DFT results

r2SCAN+rVV10 run on Li3PSe4 (lithium tetraselenophosphate) [Pmn21, No. 31], (110) face finished: surface ionization potential (IP) = 5.77 eV